DFT results

With r2SCAN meta-GGA, we obtain for rhombohedral InF$_{3}$ [R$\bar{3}$c] a unit-cell volume (hexagonal axes, 24 atoms) of 354.0 Å³.

Calculations on monoclinic AuIn [P2$_{1}$/m] with PET-MAD-S 1.6 (machine-learned potential) yield a unit-cell volume (4 atoms) of 83.63 Å³.

Calculations on tetragonal V$_{5}$Ge$_{3}$ [I4/mcm] with DFT (PBEsol) yield a unit cell volume (32 atoms) of 428.8 Å³.

Calculations on 1T-HfSe2 [P-3m1] with MACE-MPA-0+D3(BJ) (machine-learned potential) yield a unit-cell volume of 71.74 Å³, a number of formula units Z of 1 and a volume per atom of 23.91 Å³.

With WC, we obtain for NbIrSn [F-43m] a unit-cell volume of 235.0 Å³, a number of atoms in the cell of 12 and a volume per atom of 19.58 Å³.

With DFT (PBE), we obtain for rhombohedral CdHgSTe [R3m] a cell volume V (hexagonal axes) of 377.9 Å³, a number of formula units Z of 3 and a volume per atom of 31.49 Å³.

With PET-OMat-S+D3(BJ) (machine-learned potential), we obtain for tetragonal AgCuAl$_{2}$Te$_{4}$ [I$\bar{4}$2m] a conventional cell volume (Z = 2) of 454.0 Å³.

With EAM (force field), we obtain for Ni3Au [C2/m] a cell volume (Z = 2) of 99.64 Å³ and a volume per atom of 12.45 Å³.

Calculations on trigonal GaBN$_{2}$ [P3m1] with DFT (PBEsol) yield a unit cell volume of 34.21 Å³ and a number of formula units Z of 1.

Calculations on rhombohedral BaSr$_{2}$Cu$_{3}$As$_{3}$ [R32] with r2SCAN meta-GGA yield a cell volume (hexagonal axes, Z = 3) of 630.7 Å³ and a volume per atom of 23.36 Å³.

Calculations on tausonite (SrTiO$_{3}$) with DFT (PBEsol) yield a cell volume of 59.27 Å³ and a number of formula units Z of 1.

With PET-MAD-S 1.6 (machine-learned potential), we obtain for orthorhombic Y$_{3}$Cu$_{4}$Ga$_{4}$ [Immm] a volume of the unit cell (22 atoms) of 391.7 Å³ and a volume per atom of 17.80 Å³.

With HSE06 hybrid DFT, we obtain for Y5Cu4Al [P4/mmm] a unit cell volume of 217.7 Å³, a number of formula units Z of 1 and a volume per atom of 21.77 Å³.

Calculations on HfSnSi4CGe5 [R3] with DFT (PBEsol) yield a unit cell volume (hexagonal axes) of 701.3 Å³, a number of atoms in the cell of 36 and a volume per atom of 19.48 Å³.

With PET-OMat-S (machine-learned potential), we obtain for orthorhombic Cd$_{3}$PSb [Cmme] a unit cell volume of 553.1 Å³, a number of atoms in the cell of 20 and a volume per atom of 27.66 Å³.

Calculations on tetragonal Nb$_{8}$Ti [I4/mmm] with DFT (PBEsol) yield a volume of the unit cell of 312.8 Å³ and a number of formula units Z of 2.

With PET-OMat-S (machine-learned potential), we obtain for rhombohedral TiNiSi$_{4}$ [R$\bar{3}$m] a conventional cell volume (hexagonal axes, Z = 3) of 267.1 Å³.

With r2SCAN meta-GGA, we obtain for orthorhombic TaRuAs [Pnma] a unit-cell volume of 181.8 Å³ and a number of formula units Z of 4.

Calculations on orthorhombic Ag$_{2}$Bi$_{4}$O$_{6}$(CO$_{3}$) [Fmm2] with optB86b-vdW yield a conventional cell volume (64 atoms) of 947.2 Å³ and a volume per atom of 14.80 Å³.

Calculations on monoclinic Al$_{2}$InGaTe$_{2}$Se$_{2}$ [Pm] with PET-MAD-S 1.6+D3(BJ) (machine-learned potential) yield a unit cell volume of 456.0 Å³, a number of atoms in the cell of 16 and a volume per atom of 28.50 Å³.

Calculations on TiO [Pm-3m] with PET-OMat-S (machine-learned potential) yield a unit-cell volume (6 atoms) of 67.51 Å³.

Calculations on pyrophanite (TiMnO$_{3}$) [R$\bar{3}$] with DFT (PBE) (remark: not the ground state) yield a unit cell volume (hexagonal axes, 30 atoms) of 329.6 Å³.

With r2SCAN meta-GGA, we obtain for CdZrO3 [R3c] a volume of the unit cell (hexagonal axes) of 389.7 Å³, a number of atoms in the cell of 30 and a volume per atom of 12.99 Å³.

Calculations on monoclinic K$_{2}$In$_{2}$SnSe$_{6}$ [C2/m] with r2SCAN+rVV10 yield a unit cell volume (22 atoms) of 631.4 Å³ and a volume per atom of 28.70 Å³.

Calculations on Zr3O [P6322] with r2SCAN meta-GGA yield a cell volume V (8 atoms) of 143.8 Å³ and a volume per atom of 17.97 Å³.

With rigid-ion Morse (force field), we obtain for orthorhombic tridymite (SiO2) [C2221] a unit cell volume (24 atoms) of 364.5 Å³ and a volume per atom of 15.19 Å³.

With SevenNet-l3i5 (machine-learned potential), we obtain for rhombohedral BaOsF$_{6}$ [R$\bar{3}$] a unit-cell volume (hexagonal axes, 24 atoms) of 360.1 Å³.

With DFT-LDA, we obtain for tetragonal NaCdPSe$_{4}$ [I$\bar{4}$] a unit cell volume of 394.9 Å³ and a number of atoms in the cell of 14.

With r2SCAN+SOC, we obtain for tetragonal ThAsTe [P4/nmm] a unit cell volume (6 atoms) of 165.9 Å³.

Calculations on NiAs-type TiS with BEEF-vdW yield a volume of the unit cell (4 atoms) of 59.77 Å³ and a volume per atom of 14.94 Å³.

Calculations on orthorhombic WNbV$_{2}$O$_{8}$ [Pmmm] with DFT (PBE) yield a cell volume of 132.8 Å³ and a number of atoms in the cell of 12.

Calculations on orthorhombic Tb$_{2}$AlTe [Cmcm] with r2SCAN meta-GGA yield a unit-cell volume (Z = 4) of 438.4 Å³.